- Nb4W2CoNi in R-3m, -1% biaxial strain in the (0001) plane: r²SCAN a-axis length 4.428 Å, c-axis length 22.16 Å, volumetric mass density 11.34 g/cm3, average nearest-neighbor distance 2.712 Å, shortest center-to-vertex distance in the Ni coordination polyhedron 2.724 Å, d_max from Ni to its first coordination shell 2.785 Å
- calcium stannate in Pnma: HSE a-axis length 5.674 Å, lattice parameter b 7.888 Å, c-axis length 5.510 Å, volumetric mass density 5.569 g/cm3, average nearest-neighbor distance 2.113 Å, shortest interatomic distance d_min 2.059 Å [expt.: a = 3.93 Å (perovskite, cubic or pseudocubic cell, on the paper's own axes), density = 5.572 g/cm³ (perovskite type, X-ray cell volume)]
- LaCuOS in P4/nmm: vdW-DF-cx a-axis length 3.952 Å, c-axis length 8.371 Å [expt.: a = 4, c = 8.53 Å]
- NiSi in Pmmn, Sn substituting for Si, 1 in 16: r²SCAN a-axis length 3.157 Å, lattice parameter b 3.157 Å, c-axis length 4.695 Å, ⟨d⟩ from the doped site to its 6 NNs 2.498 Å, lattice volume change on a per-atom basis 3.487 %